orthorhombic Mg2GaTaN4 [Pmn21] / r2SCAN / shear modulus: 68.7 GPa / Young's modulus: 179 GPa / Poisson ratio: 0.30 / density: 5.84 g/cm³ / hydrostatic bulk modulus: 148 GPa / universal anisotropy index: 0.12
orthorhombic La4PdAu3 [Pmm2] / r2SCAN / shear modulus: 15.9 GPa / Young's modulus: 44.3 GPa / Poisson ratio: 0.39 / density: 9.56 g/cm³ / hydrostatic bulk modulus: 69.8 GPa / universal anisotropy index: 1.1